r²SCAN+rVV10 gives Ru (0001) on NiSi (111) an interfacial separation of 1.60 angstrom.

r²SCAN+rVV10 gives CuAu(101) on CaF2(110) (fluorite structure) an interfacial separation of 2.27 angstrom.

r²SCAN+rVV10 predicts that Sr (001) on Li2O (111) has an interfacial separation of 2.77 angstrom.

r²SCAN+rVV10 gives Al (001) on corundum-structured Al2O3 (01−12) an interfacial separation of 2.09 angstrom.

r²SCAN+rVV10 predicts that Sc (0001) on SrF2 (111) has an interfacial separation of 2.04 angstrom.

r²SCAN+rVV10 predicts that Cr (110) on NaCl (001) has an interfacial separation of 2.15 angstrom.

r²SCAN+rVV10 predicts that V(110) on Sr-ended SrHfO3(101) (orthorhombic perovskite structure) has an interfacial separation of 2.35 angstrom.

r²SCAN+rVV10 gives Sb (0001) on CaZrO3 (001) an interfacial separation of 2.75 angstrom.